First-principles data

Ga5AlSn (space group P4/mmm) by DFT (r2SCAN) => Re(ε) at 633 nm -52, imaginary relative permittivity (2nk) at 633 nm 23
Y2Au2Sn (space group P4/mbm) by DFT (r2SCAN) => Re(ε) at 633 nm -1.1, imaginary relative permittivity (2nk) at 633 nm 24